r²SCAN+rVV10 run on C6H8Li2O4 in P-1 finished: mean Bader charge on lithium atoms = 0.91 e, mean Bader charge on hydrogen atoms = 0.01 e, mean Bader charge on carbon atoms = 0.58 e, mean Bader charge on oxygen atoms = -1.35 e
r²SCAN+rVV10 run on C28H32MnN10O8 in P-1 finished: mean Bader charge on manganese atoms = 1.55 e, mean Bader charge on carbon atoms = 0.30 e, mean Bader charge on oxygen atoms = -0.76 e, mean Bader charge on nitrogen atoms = -0.89 e, mean Bader charge on hydrogen atoms = 0.16 e